First-principles data

Zr8NiPtGa2 (P422); vdW-DF3-opt2; N(E) within ~0.4 eV of EF: 1.243 states/eV per atom